Computed values

## Ga<sub>2</sub>Al<sub>2</sub>P<sub>3</sub>Sb [C2, monoclinic]
PET-OMat-S (machine-learned potential) results
unit-cell volume: 365.9 Å³
number of formula units Z: 2

## YSc<sub>2</sub>WHf<sub>3</sub>N<sub>8</sub> [C2/m, monoclinic]
MACE-MPA-0 (machine-learned potential) results
unit-cell volume (30 atoms): 370.8 Å³

## L12 Ni<sub>3</sub>Mn
TPSS results
unit-cell volume (4 atoms): 43.89 Å³

## BeMgGeTe<sub>4</sub> [I-4, tetragonal]
HSE06 results
unit-cell volume: 424.5 Å³
number of atoms in the cell: 14

## Fe<sub>3</sub>SnC [Pm-3m, cubic]
PBEsol results
unit-cell volume: 54.79 Å³
number of formula units Z: 1
volume per atom: 10.96 Å³

## BaSi2O5 [Pmn21]
r2SCAN+rVV10 results
unit-cell volume: 238.2 Å³
number of formula units Z: 2

## Ca2Pt2Zn [Immm]
MACE-MPA-0 (machine-learned potential) results
unit-cell volume (10 atoms): 214.3 Å³

## diamond-cubic Ge [Fd-3m]
PBEsol results
unit-cell volume: 182.5 Å³
number of atoms in the cell: 8
volume per atom: 22.82 Å³

## C<sub>18</sub>H<sub>14</sub>ClN<sub>3</sub>O<sub>3</sub> [P-1, triclinic]
r2SCAN+rVV10 results
unit-cell volume: 762.1 Å³
number of atoms in the cell: 78

## cristobalite-type BPO<sub>4</sub> [I-4, tetragonal]
rev-vdW-DF2 results
unit-cell volume: 125.2 Å³
number of formula units Z: 2
volume per atom: 10.43 Å³

## CdZnSe2 [P-4m2]
r2SCAN+rVV10 results
unit-cell volume: 101.0 Å³
number of formula units Z: 1

## chalcopyrite CdSiAs2 [I-42d]
HSE06+D3 results
unit-cell volume (Z = 4): 367.8 Å³

## Th<sub>2</sub>TaOs<sub>5</sub>B<sub>2</sub>O<sub>2</sub> [I4/mmm, tetragonal]
r2SCAN results
unit-cell volume (24 atoms): 363.6 Å³

## MgPdGa [Pnma, orthorhombic]
r2SCAN results
unit-cell volume: 197.3 Å³
number of formula units Z: 4

## Ba<sub>2</sub>SiTe<sub>4</sub> [P2<sub>1</sub>/m, monoclinic]
PET-OMat-S (machine-learned potential) results
unit-cell volume: 545.8 Å³
number of atoms in the cell: 14

## Zn<sub>3</sub>WN<sub>4</sub> [I-42m, tetragonal]
OFR2 results
unit-cell volume: 193.5 Å³
number of formula units Z: 2

## TaZrSi<sub>2</sub> [Pmc2<sub>1</sub>, orthorhombic]
MACE-MPA-0 (machine-learned potential) results
unit-cell volume: 131.7 Å³
number of formula units Z: 2

## BaLa<sub>2</sub>Pt [R3m, rhombohedral]
PBEsol results
unit-cell volume (hexagonal axes): 462.9 Å³
number of atoms in the cell: 12

## BaAlSiF [P4/nmm, tetragonal]
SCAN+rVV10 results
unit-cell volume: 171.8 Å³
number of formula units Z: 2
volume per atom: 21.47 Å³

## KVN<sub>2</sub> [Fd-3m, cubic]
SG4 results
unit-cell volume: 552.3 Å³
number of formula units Z: 8

## rock-salt BaSe
PBE results
unit-cell volume (Z = 4): 295.2 Å³

## Sr<sub>2</sub>AgSbO<sub>6</sub> [I4/m, tetragonal]
TM results
unit-cell volume (20 atoms): 269.7 Å³

## SnSiO<sub>4</sub> [Cmmm, orthorhombic]
WC results
unit-cell volume: 121.8 Å³
number of formula units Z: 2

## TbCu4Ag [F-43m]
r2SCAN results
unit-cell volume (24 atoms): 355.4 Å³

## Ba<sub>6</sub>RhPdAg<sub>2</sub> [P2<sub>1</sub>/c, monoclinic]
r2SCAN results
unit-cell volume (Z = 2): 801.0 Å³

## BaCaTiSnO<sub>6</sub> [F-43m, cubic]
vdW-DF2 results
unit-cell volume: 561.2 Å³
number of atoms in the cell: 40
volume per atom: 14.03 Å³

## Co<sub>4</sub>ZnAl<sub>3</sub> [P4/mmm, tetragonal]
HSE06 results
unit-cell volume: 89.61 Å³
number of formula units Z: 1

## Heusler Ni<sub>2</sub>HfGa
LAK results
unit-cell volume (16 atoms): 227.7 Å³

## La<sub>6</sub>BiSb<sub>2</sub>As<sub>3</sub> [C2/m, monoclinic]
r2SCAN+rVV10 results
unit-cell volume: 774.2 Å³
number of formula units Z: 2

## Li<sub>2</sub>SiSSe<sub>2</sub> [Cmc2<sub>1</sub>, orthorhombic]
HSE06 results
unit-cell volume (24 atoms): 522.2 Å³

## LaGaSe<sub>2</sub> [Cmcm, orthorhombic]
HSE06+D3 results
unit-cell volume: 421.3 Å³
number of atoms in the cell: 16

## FeBC [P63mc]
PET-OMat-S (machine-learned potential) results
unit-cell volume: 46.68 Å³
number of formula units Z: 2